First-principles data

* tetragonal YScZnIn (P4₂/mmc): HISS cell volume V 182.1 Å³, number of formula units Z 2
* hexagonal WMoSe₂S₂ (P-6m2): HSE06+D3 volume of the conventional unit cell (6 atoms) 106.8 Å³
* trigonal CdHgZn₄Te₆ (P3m1): Stillinger-Weber (force field) cell volume V 361.0 Å³, number of atoms in the cell 12
* rhombohedral Sr₄HfO₆ (R-3c): r²SCAN unit cell volume (hexagonal axes) 1034 Å³, number of formula units Z 6, volume per atom 15.66 Å³